Simulation summary

Ba2CaMgAl2F14 (C2/c), electrons by HSE06 + SOC → Seebeck coefficient at 900 K and a carrier concentration of 1e+18 cm⁻³ -549 μV/K, Seebeck coefficient at 900 K and a carrier concentration of 1e+19 cm⁻³ -352 μV/K, Seebeck coefficient at 900 K and a carrier concentration of 1e+20 cm⁻³ -167 μV/K
Hf₂MoSe₃Te₃ (P3m1) by r2SCAN → density of electronic states g(E) within roughly 0.2 eV on either side of the Fermi level 0.288 states/eV per atom